Calculated properties

We ran r2SCAN+U on FeV2O6 (C2/c) and found that its magnetic moment is 0.00 μB per formula unit.